Q: What does r²SCAN+rVV10 give for tetragonal Rb2TiBr4Cl2 (I4/mmm)?
A: The unit cell volume is 534.9 Å³ and the number of formula units Z is 2.

Task: estimate the r²SCAN+rVV10 result for triclinic K3NbTeS3 (P1).
Answer: volume of the conventional unit cell (32 atoms) 1001 Å³ and volume per atom 31.28 Å³